ZnAgPtLa2 (P21/m) / r2SCAN / average net Bader charge per La atom: 1.40 e / average net Bader charge per Pt atom: -1.51 e / average net Bader charge per Ag atom: -1.13 e / average net Bader charge per Zn atom: -0.16 e
AlSbO3 (P212121) / r2SCAN+rVV10 / average net Bader charge per Al atom: 2.57 e / average net Bader charge per Sb atom: 1.98 e / average net Bader charge per O atom: -1.52 e
CrCdNaCl6 (P-31c) / r2SCAN+U+rVV10 / average net Bader charge per Na atom: 0.89 e / average net Bader charge per Cd atom: 1.23 e / average net Bader charge per Cr atom: 1.68 e / average net Bader charge per Cl atom: -0.63 e
Zr3MgY2N6 (C2/m) / r2SCAN / average net Bader charge per Y atom: 1.85 e / average net Bader charge per Mg atom: 1.72 e / average net Bader charge per Zr atom: 2.16 e / average net Bader charge per N atom: -1.99 e
Ca2CN2F2 (P-3m1) / r2SCAN / average net Bader charge per Ca atom: 1.65 e / average net Bader charge per C atom: 1.73 e / average net Bader charge per N atom: -1.67 e / average net Bader charge per F atom: -0.85 e
Rh5Sc2SiB2 (P4/mbm) / r2SCAN / average net Bader charge per Sc atom: 1.64 e / average net Bader charge per Rh atom: -0.67 e / average net Bader charge per Si atom: 0.42 e / average net Bader charge per B atom: -0.18 e
InBiNa2Se4 (P2/m) / r2SCAN+rVV10 / average net Bader charge per Na atom: 0.85 e / average net Bader charge per Bi atom: 1.19 e / average net Bader charge per In atom: 1.27 e / average net Bader charge per Se atom: -1.04 e
GaGe2Bi (I-42d) / r2SCAN+rVV10 / average net Bader charge per Ga atom: 0.34 e / average net Bader charge per Ge atom: -0.20 e / average net Bader charge per Bi atom: 0.06 e
AlSr3P3 (Pnma) / r2SCAN+rVV10 / average net Bader charge per Sr atom: 1.42 e / average net Bader charge per Al atom: 2.01 e / average net Bader charge per P atom: -2.09 e
Sn5Ni5Nb4 (I-4) / r2SCAN / average net Bader charge per Nb atom: 1.16 e / average net Bader charge per Ni atom: -0.94 e / average net Bader charge per Sn atom: 0.01 e
Cd3(AsO4)2 (P21/c) / r2SCAN / average net Bader charge per Cd atom: 1.40 e / average net Bader charge per As atom: 2.81 e / average net Bader charge per O atom: -1.23 e
C18H18GeSn (P-1) / r2SCAN+rVV10 / average net Bader charge per Sn atom: 1.33 e / average net Bader charge per Ge atom: 0.84 e / average net Bader charge per C atom: -0.11 e / average net Bader charge per H atom: -0.01 e
Rb3ThBr7 (Cm) / r2SCAN+rVV10 / average net Bader charge per Rb atom: 0.86 e / average net Bader charge per Th atom: 2.48 e / average net Bader charge per Br atom: -0.72 e
LaFe4Al8 (I4/mmm) / r2SCAN / average net Bader charge per La atom: 1.24 e / average net Bader charge per Fe atom: -1.40 e / average net Bader charge per Al atom: 0.55 e
AlPt5Fe2 (Pbam) / r2SCAN / average net Bader charge per Fe atom: 0.96 e / average net Bader charge per Pt atom: -0.83 e / average net Bader charge per Al atom: 2.21 e
TaNpCa2N5 (Cmc21) / r2SCAN / average net Bader charge per Ca atom: 1.52 e / average net Bader charge per Np atom: 2.30 e / average net Bader charge per Ta atom: 2.45 e / average net Bader charge per N atom: -1.56 e
Ca3PbPo4 (Pmmm) / r2SCAN+rVV10 / average net Bader charge per Ca atom: 1.45 e / average net Bader charge per Pb atom: 0.69 e / average net Bader charge per Po atom: -1.26 e
NaK2OCl (Amm2) / r2SCAN+rVV10 / average net Bader charge per K atom: 0.80 e / average net Bader charge per Na atom: 0.83 e / average net Bader charge per O atom: -1.55 e / average net Bader charge per Cl atom: -0.89 e
In2Ba6O (P21/c) / r2SCAN / average net Bader charge per Ba atom: 1.01 e / average net Bader charge per In atom: -2.12 e / average net Bader charge per O atom: -1.49 e
Mn3TeS8 (R-3m) / r2SCAN+rVV10 / average net Bader charge per Mn atom: 1.33 e / average net Bader charge per Te atom: 1.38 e / average net Bader charge per S atom: -0.67 e
Mn2Mo3TiB4 (Amm2) / r2SCAN / average net Bader charge per Ti atom: 1.44 e / average net Bader charge per Mo atom: 0.66 e / average net Bader charge per Mn atom: 0.34 e / average net Bader charge per B atom: -1.03 e
Rh2NdSi2 (I4/mmm) / r2SCAN / average net Bader charge per Nd atom: 1.60 e / average net Bader charge per Rh atom: -0.99 e / average net Bader charge per Si atom: 0.19 e
Ga6YLa5 (Cmmm) / r2SCAN / average net Bader charge per La atom: 1.19 e / average net Bader charge per Y atom: 1.50 e / average net Bader charge per Ga atom: -1.24 e
NbRbI6 (C2/c) / r2SCAN+rVV10 / average net Bader charge per Rb atom: 0.86 e / average net Bader charge per Nb atom: 1.79 e / average net Bader charge per I atom: -0.44 e